- Sc0.5In0.5NbO4 (P2/c), random alloy: HSE06 hybrid DFT theoretical bandgap 4.99 eV
- CaCoAuSiGe (P-4m2), 4 + 4 superlattice: GGA-PBEsol V/N 17.1 Å3/atom